Computed values

1. monazite-type bismuth orthophosphate in P21/c, Cl_O, 4e position (0.18, 0.51, 0.24), grown under conditions most conducive to this defect: r2SCAN with HSE06 band edges (remark: further charges may be stable) charge-state +1 formation energy (EF at the VB maximum) -1.39 eV
2. chalcopyrite cadmium germanium diphosphide in I-42d, Al_Ge, under the most favorable growth conditions for the defect: r2SCAN with HSE06 band edges charge-state 0 formation energy (EF at the VB maximum) 0.91 eV, charge-state -1 formation energy (EF at the VB maximum) 0.94 eV